Calculated properties

beta-strontium cyanamide in R-3m / diffusion Monte Carlo on cohesion (with LDA's fixed nodes, against r²SCAN) / change in cohesive energy on going from DFT to diffusion QMC: -0.10 eV per atom
SrYSi4N7 in P63mc / diffusion Monte Carlo on cohesion (with LDA's fixed nodes, against r²SCAN) / change in cohesive energy on going from DFT to diffusion QMC: 0.06 eV per atom
SiOF2 in Ama2 / diffusion Monte Carlo on cohesion (with LDA's fixed nodes, against r²SCAN) / change in cohesive energy on going from DFT to diffusion QMC: 0.07 eV per atom
Na8As2Te in Immm / diffusion Monte Carlo on cohesion (with LDA's fixed nodes, against r²SCAN) / change in cohesive energy on going from DFT to diffusion QMC: 0.04 eV per atom